DFT results

| formula | symmetry | method | remark | result |
|---|---|---|---|---|
| Sr4GeS2 | I4_1/amd | r2SCAN | - | magnetic moment 0.00 μB per formula unit |
| EuSc2O4I | P4/mmm | LDA+U | another spin order may be lower | net magnetic moment 6.0 μB per formula unit |
| Fe2GeO5 | Cc | r2SCAN | - | magnetic moment per formula unit 0.00 μB |
| Mo2Nb2O11 | Cm | r2SCAN | - | total magnetic moment per formula unit 0.00 μB |
| HfMg4N4 | Cmcm | r2SCAN | - | net magnetic moment 0.00 μB/formula unit |
| Bi2Se2S | R-3m | r2SCAN | - | net magnetic moment 0.00 μB/formula unit |
| TiMoAl4 | Imma | HSE06 | another spin order may be lower | total magnetic moment 0.54 μB/formula unit |
| NbYF6 | C2/m | r2SCAN | - | total magnetic moment 2.0 μB/formula unit |
| Be2SiO4 | I-42d | r2SCAN | - | total magnetic moment 0.00 μB/formula unit |
| Co4Ca3O9 | P1 | r2SCAN+U | - | total spin moment per formula unit 0.00 μB |
| Pu2Ba3O7 | Cmc2_1 | r2SCAN+rVV10 | - | total magnetic moment 0.00 μB/formula unit |
| V2BiDyO8 | I-4m2 | PBEsol | another spin order may be lower | net moment per formula unit 5.00 μB |
| Sn2NiCo6Si2 | P3m1 | HSE06 | another spin order may be lower | magnetic moment per formula unit 8.52 μB |
| V6AlGe | Pm-3 | r2SCAN | - | magnetic moment 2.38 μB/formula unit |
| NaY2F7 | R-3m | r2SCAN | - | total magnetic moment 0.00 μB per formula unit |
| ScHfTe3 | P3m1 | r2SCAN | - | magnetic moment 0.00 μB/formula unit |